Computed values

With r²SCAN, we obtain for Mg2Zr2Ir3 [R-3m, No. 166] an energy above hull of 51 meV/atom, a cohesive energy of 5.89 eV/atom, a states at Fermi level of 0.49 per eV per atom, an unenhanced Sommerfeld coefficient of 8.05 mJ/(mol K²), a density of 10.38 g/cm³ and a formation energy with spin-orbit coupling of -0.705 eV/atom. With r²SCAN, we obtain for V11Fe [Immm, No. 71] an energy above hull of 8 meV/atom, a cohesive energy of 4.70 eV/atom, a states at Fermi level of 1.20 per eV per atom, an unenhanced Sommerfeld coefficient of 34.1 mJ/(mol K²) and a density of 6.52 g/cm³. With PBEsol+DMFT, we obtain for TaVGe [Imma] an electronic heat capacity coefficient γ of 6.372 mJ/(mol K²). Calculations on ordered Ba0.5Ca0.5Ag5 [Pmmm, No. 47] with r²SCAN yield an energy above hull of 2 meV/atom, a cohesive energy of 2.90 eV/atom, a states at Fermi level of 0.36 per eV per atom, an unenhanced Sommerfeld coefficient of 5.10 mJ/(mol K²) and a density of 8.01 g/cm³. Calculations on Mo2Fe3Ge [R-3m, No. 166] with r²SCAN yield an energy above hull of 57 meV/atom, a cohesive energy of 4.90 eV/atom, a states at Fermi level of 0.51 per eV per atom, an unenhanced Sommerfeld coefficient of 7.26 mJ/(mol K²) and a density of 9.07 g/cm³. With r²SCAN, we obtain for FePd4Cu3 [C2/m, No. 12] an energy above hull of 96 meV/atom, a cohesive energy of 4.16 eV/atom, a states at Fermi level of 0.45 per eV per atom, an unenhanced Sommerfeld coefficient of 8.56 mJ/(mol K²) and a density of 10.31 g/cm³. Calculations on Pu2TeF3 [C2/m, No. 12] with r²SCAN yield an energy above hull of 37 meV/atom, a cohesive energy of 5.15 eV/atom, a states at Fermi level of 0.55 per eV per atom, an unenhanced Sommerfeld coefficient of 7.86 mJ/(mol K²), a density of 9.60 g/cm³ and a formation energy with spin-orbit coupling of -3.185 eV/atom. With r²SCAN+rVV10, we obtain for PdTeS [P3m1] an energy above hull of 54 meV/atom, a cohesive energy of 3.63 eV/atom, a states at Fermi level of 0.38 per eV per atom, an unenhanced Sommerfeld coefficient of 2.70 mJ/(mol K²), a density of 7.23 g/cm³ and a formation energy with spin-orbit coupling of -0.290 eV/atom. With PBEsol+DMFT, we obtain for CoPdAu2Sn4 [C2/m, No. 12] ((100)-plane biaxial strain: -2.4%, cell clamped out of plane) an electronic heat capacity coefficient γ of 11.016 mJ/(mol K²). With r²SCAN, we obtain for Sr2Pd6AlAs [R-3m] an energy above hull of 103 meV/atom, a cohesive energy of 4.16 eV/atom, a states at Fermi level of 0.11 per eV per atom, an unenhanced Sommerfeld coefficient of 2.6 mJ/(mol K²) and a density of 7.20 g/cm³. Calculations on Ni2N [P42/mnm] with PBEsol+DMFT yield an electronic heat capacity coefficient γ of 12.225 mJ/(mol K²). With r²SCAN+rVV10, we obtain for Cs2Au2VTe4 [C222, No. 21] an energy above hull of 69 meV/atom, a cohesive energy of 3.32 eV/atom, a states at Fermi level of 0.30 per eV per atom, an unenhanced Sommerfeld coefficient of 6.39 mJ/(mol K²), a density of 6.62 g/cm³ and a formation energy with spin-orbit coupling of -0.634 eV/atom. With PBEsol+DMFT, we obtain for TiCo6Al6 [Immm, No. 71] ((001)-plane biaxial strain: +2%, cell clamped out of plane) an electronic heat capacity coefficient γ of 67.33 mJ/(mol K²). Calculations on Ru2NiAl3 [P4/mmm] (on the lattice of Fe2NiAl3) with PBEsol+DMFT yield an electronic heat capacity coefficient γ of 6.624 mJ/(mol K²). With r²SCAN, we obtain for Sc5RuAg4 [P4/mmm] an energy above hull of 10 meV/atom, a cohesive energy of 4.15 eV/atom, a states at Fermi level of 0.63 per eV per atom, an unenhanced Sommerfeld coefficient of 14.9 mJ/(mol K²) and a density of 6.57 g/cm³. With r²SCAN+rVV10, we obtain for LaAgGeTe3 [P2_1/m, No. 11] a vibrational entropy (50 K) of 52.2 J/(mol K), a vibrational entropy (100 K) of 127.8 J/(mol K), a vibrational entropy (200 K) of 222.6 J/(mol K), a vibrational entropy (298 K) of 280.2 J/(mol K), a vibrational entropy (600 K) of 384.0 J/(mol K) and a vibrational entropy (1000 K) of 460.2 J/(mol K). With r²SCAN, we obtain for Sc5ZrCu4 [P4/mmm, No. 123] an energy above hull of 20 meV/atom, a cohesive energy of 4.35 eV/atom, a states at Fermi level of 0.74 per eV per atom, an unenhanced Sommerfeld coefficient of 17.5 mJ/(mol K²) and a density of 5.17 g/cm³. With r²SCAN, we obtain for ScHf2AlC [P4/mmm] an energy above hull of 77 meV/atom, a cohesive energy of 6.20 eV/atom, a states at Fermi level of 0.41 per eV per atom, an unenhanced Sommerfeld coefficient of 4.80 mJ/(mol K²), a density of 8.29 g/cm³ and a formation energy with spin-orbit coupling of -0.610 eV/atom. Calculations on open-framework elemental silicon (Si24) [Cmcm, No. 63] with r²SCAN yield a vibrational entropy (50 K) of 0.10 k_B per atom, a vibrational entropy (100 K) of 0.48 k_B per atom, a vibrational entropy (200 K) of 1.44 k_B per atom, a vibrational entropy (298 K) of 2.31 k_B per atom, a vibrational entropy (600 K) of 4.16 k_B per atom and a vibrational entropy (1000 K) of 5.63 k_B per atom. Experiment gives Si (cubic, Fd-3m) a standard entropy of 4.5 cal/(mol K). With r²SCAN, we obtain for Sr2Rh2Si [C2/c, No. 15] an energy above hull of 11 meV/atom, a cohesive energy of 4.46 eV/atom, a states at Fermi level of 0.53 per eV per atom, an unenhanced Sommerfeld coefficient of 6.25 mJ/(mol K²) and a density of 6.00 g/cm³. Calculations on Sc2AgAl3 [P-6m2, No. 187] with r²SCAN yield an energy above hull of 40 meV/atom, a cohesive energy of 4.05 eV/atom, a states at Fermi level of 0.59 per eV per atom, an unenhanced Sommerfeld coefficient of 8.28 mJ/(mol K²) and a density of 4.18 g/cm³. With r²SCAN, we obtain for Sr3Cu2P4 [C2/m, No. 12] an energy above hull of 44 meV/atom, a cohesive energy of 3.88 eV/atom, a states at Fermi level of 0.12 per eV per atom, an unenhanced Sommerfeld coefficient of 2.61 mJ/(mol K²) and a density of 4.39 g/cm³. Calculations on Ti8AlC4 [I4/m, No. 87] with r²SCAN yield an energy above hull of 34 meV/atom, a cohesive energy of 6.25 eV/atom, a states at Fermi level of 0.59 per eV per atom, an unenhanced Sommerfeld coefficient of 18.1 mJ/(mol K²) and a density of 4.36 g/cm³. Calculations on SrNiF6 [R-3, No. 148] with r²SCAN, harmonic, at constant volume yield a harmonic heat capacity at 298 K by r2SCAN of 160.0 J/(mol K).